{"compound": "SnTeZr", "space_group": "P4/nmm", "system": "neutral missing Sn atom (VSn), Sn-rich limit", "method": "r2SCAN", "E_f (unrelaxed) [eV]": 1.49, "total magnetic moment change ΔM [μB]": 0.0}
{"compound": "ZrTe5", "space_group": "Cmcm", "method": "r2SCAN+SOC", "remark": "The undoped crystal's own electrons and holes change the coefficient by 10 μV/K or more up to 10¹⁹ per cm³ at 300 K, up to 10²⁰ at 600 K and up to 10²⁰ at 900 K, and the second set's often at heavier doping and lower temperature too. Those values, of which some even have their sign reversed, hang on the gap, and on giving electrons and holes the same relaxation time. r2SCAN usually makes a gap too narrow. HSE06 gives these bands a gap of 0.07 eV", "equilibrium electron-hole pair density of the undoped crystal at 300 K [cm⁻³]": 3.7e+18, "equilibrium electron-hole pair density of the undoped crystal at 600 K [cm⁻³]": 2.4e+19, "equilibrium electron-hole pair density of the undoped crystal at 900 K [cm⁻³]": 6.6e+19}
{"compound": "CrHgO6Te", "space_group": "C2/c", "method": "HSE06", "calculated lowest direct bandgap [eV]": 2.87, "calculated band gap including spin-orbit coupling [eV]": 2.85}
{"compound": "C16H14CdN4O2Se2", "space_group": "P21/c", "method": "r2SCAN+rVV10", "density of states effective mass for electrons [mₑ]": 2.8, "electron effective density of states (Nc) at 300 K [cm⁻³]": 1.2e+20, "energy separation between the two lowest conduction bands [eV]": 0.00, "hole effective mass m_h* [mₑ]": 8.6, "m_dh* [mₑ]": 6.6, "hole effective density of states (Nv) at 300 K [cm⁻³]": 4.3e+20}